rhombohedral MgHf(BO₃)₂ (#148) / r2SCAN+rVV10 / average volume per atom: 9.7 Å3/atom